Simulation summary

- Ac2TiP2N6 (space group R-3m): r2SCAN shifted to the HSE06 gap calculated onset above band gap 0.30 eV, onset of direct absorption at 10 per μm 3.17 eV, direct absorption at 589 nm 0.00 per μm, efficiency of an ideal solar cell 0.5 μm thick by direct absorption 11.5 %
- Ac2NHTe (space group I-4m2): r2SCAN shifted to the HSE06 gap calculated onset above band gap 0.50 eV, onset of direct absorption at 10 per μm 3.42 eV, direct absorption at 589 nm 1.0 per μm, efficiency of an ideal solar cell 0.5 μm thick by direct absorption 15.2 %
- lithium neptunium vanadium sulfide Li2Np2VS6 (space group C2/m): r2SCAN shifted to the HSE06 gap calculated onset above band gap 0.07 eV, direct absorption at 589 nm 18 per μm, efficiency of an ideal solar cell 0.5 μm thick by direct absorption 31.1 %
- AgBr2Cl5 (space group P1): r2SCAN+rVV10 shifted to the HSE06 gap calculated onset above band gap 0.16 eV, onset of direct absorption at 10 per μm 2.80 eV, direct absorption at 589 nm 0.00 per μm, efficiency of an ideal solar cell 0.5 μm thick by direct absorption 8.0 %
- calcium bismuth phosphide Ca3BiP (space group C2/c): r2SCAN+rVV10 shifted to the HSE06 gap calculated onset above band gap 0.09 eV, onset of direct absorption at 10 per μm 2.02 eV, direct absorption at 589 nm 11 per μm, efficiency of an ideal solar cell 0.5 μm thick by direct absorption 30.0 %
- Y2Se2S (space group Cmcm): r2SCAN shifted to the HSE06 gap calculated onset above band gap 1.19 eV, onset of direct absorption at 10 per μm 2.97 eV, direct absorption at 589 nm 0.43 per μm, efficiency of an ideal solar cell 0.5 μm thick by direct absorption 9.2 %
- Ac2ONI (space group I-4m2): r2SCAN+rVV10 shifted to the HSE06 gap calculated onset above band gap 0.49 eV, onset of direct absorption at 10 per μm 3.75 eV, direct absorption at 589 nm 0.00 per μm, efficiency of an ideal solar cell 0.5 μm thick by direct absorption 6.7 %
- silver palladium chloride AgPdCl6 (space group C2/c): r2SCAN+rVV10 shifted to the HSE06 gap calculated onset above band gap 0.03 eV, onset of direct absorption at 10 per μm 1.35 eV, direct absorption at 589 nm 11 per μm, efficiency of an ideal solar cell 0.5 μm thick by direct absorption 29.9 %
- BaLaCuS3 (space group Pnma): r2SCAN shifted to the HSE06 gap calculated onset above band gap 0.38 eV, onset of direct absorption at 10 per μm 3.12 eV, direct absorption at 589 nm 0.00 per μm, efficiency of an ideal solar cell 0.5 μm thick by direct absorption 10.2 %
- Tl2PbCu(NO2)6 (space group Fmmm): r2SCAN shifted to the HSE06 gap calculated onset above band gap 0.16 eV, onset of direct absorption at 10 per μm 3.46 eV, direct absorption at 589 nm 0.00 per μm, efficiency of an ideal solar cell 0.5 μm thick by direct absorption 11.4 %
- ordered Hg0.5Cd0.5S (space group R-3m): r2SCAN+rVV10 shifted to the HSE06 gap calculated onset above band gap 0.81 eV, onset of direct absorption at 10 per μm 3.49 eV, direct absorption at 589 nm 0.39 per μm, efficiency of an ideal solar cell 0.5 μm thick by direct absorption 11.6 %
- potassium lithium niobium bromide KLiNbBr6 (space group C2/c): r2SCAN+rVV10 shifted to the HSE06 gap calculated onset above band gap 0.04 eV, onset of direct absorption at 10 per μm 3.49 eV, direct absorption at 589 nm 0.00 per μm, efficiency of an ideal solar cell 0.5 μm thick by direct absorption 13.5 %
- AgSeH (space group Aem2): r2SCAN+rVV10 shifted to the HSE06 gap calculated onset above band gap 0.67 eV, onset of direct absorption at 10 per μm 2.94 eV, direct absorption at 589 nm 0.00 per μm, efficiency of an ideal solar cell 0.5 μm thick by direct absorption 9.5 %
- Cm2CF2 (space group P-3m1): r2SCAN shifted to the HSE06 gap calculated onset above band gap 0.06 eV, onset of direct absorption at 10 per μm 1.98 eV, direct absorption at 589 nm 14 per μm, efficiency of an ideal solar cell 0.5 μm thick by direct absorption 26.4 %
- NaOsTeO6 (space group P312): r2SCAN shifted to the HSE06 gap calculated onset above band gap 0.07 eV, onset of direct absorption at 10 per μm 2.50 eV, direct absorption at 589 nm 0.00 per μm, efficiency of an ideal solar cell 0.5 μm thick by direct absorption 16.1 %
- lanthanum technetium oxide La3TcO7 (space group Cmcm): r2SCAN shifted to the HSE06 gap calculated onset above band gap 0.09 eV, onset of direct absorption at 10 per μm 1.91 eV, direct absorption at 589 nm 0.60 per μm, efficiency of an ideal solar cell 0.5 μm thick by direct absorption 16.7 %
- Cs2VPoSe2 (space group C2/m): r2SCAN+rVV10 shifted to the HSE06 gap calculated onset above band gap 0.28 eV, onset of direct absorption at 10 per μm 2.43 eV, direct absorption at 589 nm 0.80 per μm, efficiency of an ideal solar cell 0.5 μm thick by direct absorption 15.3 %
- BeZnSn2As4 (space group I-4): r2SCAN shifted to the HSE06 gap calculated onset above band gap 0.09 eV, onset of direct absorption at 10 per μm 2.17 eV, direct absorption at 589 nm 8.4 per μm, efficiency of an ideal solar cell 0.5 μm thick by direct absorption 30.1 %
- NaEuBO3 (space group C2/m): r2SCAN shifted to the HSE06 gap calculated onset above band gap 0.19 eV, onset of direct absorption at 10 per μm 3.47 eV, direct absorption at 589 nm 0.00 per μm, efficiency of an ideal solar cell 0.5 μm thick by direct absorption 11.7 %
- MgGeSe3 (space group P21/m): r2SCAN+rVV10 shifted to the HSE06 gap calculated onset above band gap 0.13 eV, onset of direct absorption at 10 per μm 2.56 eV, direct absorption at 589 nm 2.0 per μm, efficiency of an ideal solar cell 0.5 μm thick by direct absorption 27.4 %
- Na2Sc2ThTe6 (space group C2/m): r2SCAN+rVV10 shifted to the HSE06 gap calculated onset above band gap 0.75 eV, onset of direct absorption at 10 per μm 2.40 eV, direct absorption at 589 nm 0.00 per μm, efficiency of an ideal solar cell 0.5 μm thick by direct absorption 10.3 %
- Fe5W(PO4)6 (space group P1): r2SCAN+U shifted to the HSE06 gap calculated onset above band gap 0.02 eV, onset of direct absorption at 10 per μm 3.61 eV, direct absorption at 589 nm 0.83 per μm, efficiency of an ideal solar cell 0.5 μm thick by direct absorption 14.7 %
- zirconium monosulfide (ZrS) (space group I41md): r2SCAN shifted to the HSE06 gap calculated onset above band gap 0.11 eV, onset of direct absorption at 10 per μm 1.05 eV, direct absorption at 589 nm 59 per μm, efficiency of an ideal solar cell 0.5 μm thick by direct absorption 6.9 %
- CsRbK2OCl2 (space group I4mm): r2SCAN+rVV10 shifted to the HSE06 gap calculated onset above band gap 0.35 eV, onset of direct absorption at 10 per μm 5.56 eV, direct absorption at 589 nm 0.00 per μm, efficiency of an ideal solar cell 0.5 μm thick by direct absorption 8.9 %